Simulation summary

compound	space group	theory	μ_Fe [μB]	μ_Ti [μB]
TiFe₂Ba₃O₉	P3̄m1	r2SCAN+U	3.61	0.06